Simulation summary

| crystal | theory | remark | result |
|---|---|---|---|
| amorphous aluminum zirconium oxide (Zr/(Al+Zr) = 0.2) | r2SCAN with HSE06's shift | a learned potential made the glass | calculated Tauc gap 5.562 eV; refractive index at 633 nm 1.802 |
| amorphous tantalum germanium lead oxide (Ge/(Ta+Ge+Pb) = 0.27, Pb/(Ta+Ge+Pb) = 0.21) | r2SCAN with HSE06's shift | a learned potential made the glass | calculated Tauc gap 4.431 eV; refractive index at 633 nm 2.041 |
| amorphous hafnium titanium lanthanum oxide (Ti/(Hf+Ti+La) = 0.19, La/(Hf+Ti+La) = 0.16) | r2SCAN with HSE06's shift | a learned potential made the glass | calculated Tauc gap 4.40 eV; refractive index at 633 nm 2.114 |
| amorphous BAlSiON (20 at.% B, 12.2 at.% Al, 11.3 at.% Si, 28.3 at.% O and 28.3 at.% N) | r2SCAN with HSE06's shift | a learned potential made the glass | calculated Tauc gap 5.040 eV; refractive index at 633 nm 1.760 |
| amorphous silicon boron phosphorus oxide (B/(Si+B+P) = 0.25, P/(Si+B+P) = 0.18) | r2SCAN with HSE06's shift | a learned potential made the glass | calculated Tauc gap 7.895 eV; refractive index at 633 nm 1.470 |
| amorphous tantalum zirconium tellurium oxide (Zr/(Ta+Zr+Te) = 0.34, Te/(Ta+Zr+Te) = 0.06) | r2SCAN with HSE06's shift | a learned potential made the glass | calculated Tauc gap 4.602 eV; refractive index at 633 nm 2.143 |
| amorphous silicon boron zirconium oxide (B/(Si+B+Zr) = 0.36, Zr/(Si+B+Zr) = 0.11) | r2SCAN with HSE06's shift | a learned potential made the glass | calculated Tauc gap 6.033 eV; refractive index at 633 nm 1.552 |
| amorphous Sb–Te (43 at.% Sb and 57 at.% Te) | r2SCAN with HSE06's shift | a learned potential made the glass; this method failed a lab check: Tauc gap, between like materials | calculated Tauc gap 0.680 eV |
| amorphous Ge–Si–Se (14 at.% Ge, 23 at.% Si and 63 at.% Se) | r2SCAN with HSE06's shift | a learned potential made the glass; this method failed a lab check: Tauc gap, between like materials | calculated Tauc gap 2.193 eV |
| amorphous zirconium lanthanum tellurium oxide (Zr/(Zr+La+Te) = 0.35, La/(Zr+La+Te) = 0.13) | r2SCAN with HSE06's shift | a learned potential made the glass | calculated Tauc gap 3.825 eV; refractive index at 633 nm 2.129 |
| amorphous Nb71Ga19Ta10 oxide | r2SCAN with HSE06's shift | a learned potential made the glass | calculated Tauc gap 4.152 eV; refractive index at 633 nm 2.137 |
| amorphous AlSiYON (21.6 at.% Al, 14.9 at.% Si, 2.7 at.% Y, 49.8 at.% O and 10.9 at.% N) | r2SCAN with HSE06's shift | a learned potential made the glass | calculated Tauc gap 5.267 eV; refractive index at 633 nm 1.710 |
| amorphous Ge–Sb–Te (5 at.% Ge, 33 at.% Sb and 62 at.% Te) | r2SCAN with HSE06's shift | a learned potential made the glass; this method failed a lab check: Tauc gap, between like materials | calculated Tauc gap 0.756 eV |
| amorphous tantalum lanthanum hafnium oxide (La/(Ta+La+Hf) = 0.25, Hf/(Ta+La+Hf) = 0.19) | r2SCAN with HSE06's shift | a learned potential made the glass | calculated Tauc gap 4.943 eV; refractive index at 633 nm 2.072 |
| amorphous B64Al36 oxide | r2SCAN with HSE06's shift | a learned potential made the glass | calculated Tauc gap 6.841 eV; refractive index at 633 nm 1.531 |
| amorphous Ge–Te–Se (36 at.% Ge, 28 at.% Te and 36 at.% Se) | r2SCAN with HSE06's shift | a learned potential made the glass; this method failed a lab check: Tauc gap, between like materials | calculated Tauc gap 0.887 eV |